## monoclinic TaOI2 (space group C2/m), hole self-trapping
r2SCAN+rVV10 results
E_ST: 0.29 eV
level position above the VBM: 0.84 eV
lattice distortion energy: 0.55 eV
activation energy for hopping: 0.16 eV

## monoclinic FeSbS (space group P21/c), hole self-trapping
r²SCAN results
remark: no self-trapped carrier was found
E_ST: 0.00 eV

## monoclinic Te2O5 (space group P21), hole self-trapping
r²SCAN results
E_ST: 0.44 eV
level position above the VBM: 1.69 eV
lattice distortion energy: 1.25 eV

## cubic K3P6N11 (space group P4132), electron self-trapping
r²SCAN results
E_ST: 0.09 eV
energy level below the conduction band minimum: 2.55 eV
lattice distortion energy: 2.46 eV